formula & space group & theory & remark & result \\
\hline
Co$_{6}$TaTi$_{5}$ & No. 65 & r2SCAN+rVV10 & - & total spin moment 6.41 μB/formula unit \\
Ni$_{3}$PtFe & No. 63 & SOGGA & another spin order may be lower & total spin moment 5.09 μB/formula unit \\
Al$_{12}$V & No. 176 & DFT (r2SCAN) & - & net magnetic moment 2.35 μB per formula unit \\
Nb$_{3}$C$_{2}$ & No. 166 & DFT (r2SCAN) & - & magnetic moment per formula unit 0.00 μB \\
SnGa$_{2}$Mn$_{2}$ & No. 164 & SOGGA & another spin order may be lower & net magnetic moment per formula unit 5.03 μB \\
Be$_{2}$Si$_{2}$AsP$_{3}$ & No. 5 & r2SCANh & - & net moment per formula unit 0.00 μB \\
CrCaHO$_{2}$ & No. 136 & r2SCAN+rVV10 & - & magnetic moment 0.00 μB/formula unit \\
Ta$_{2}$RuO$_{7}$ & No. 1 & r2SCAN+rVV10 & - & magnetic moment 0.00 μB/formula unit \\
SnNb & No. 194 & DFT (r2SCAN) & - & net magnetic moment per formula unit 0.00 μB \\
In$_{2}$Ir$_{2}$Ac & No. 139 & r2SCAN+rVV10 & - & total spin moment 0.00 μB/formula unit \\
CoCu$_{2}$Sr$_{2}$O$_{2}$Se$_{2}$ & No. 139 & DFT (r2SCAN) & - & net moment 0.00 μB per formula unit \\
Sn$_{2}$TlCsTe$_{6}$ & No. 1 & HSEsol & - & magnetic moment per formula unit 0.00 μB \\
GeOs$_{2}$AsS$_{2}$ & No. 8 & DFT (r2SCAN) & - & magnetic moment 0.00 μB per formula unit \\
BeLi$_{2}$P$_{4}$O$_{12}$ & No. 114 & hybrid DFT (HSE06) & - & total spin moment per formula unit 0.00 μB \\
PdCo & No. 194 & DFT-LDA & another spin order may be lower & total magnetic moment per formula unit 2.16 μB \\
Nb$_{2}$LiO$_{4}$ & No. 58 & DFT (r2SCAN) & the magnetic order is undecided & net magnetic moment per formula unit 0.2 μB \\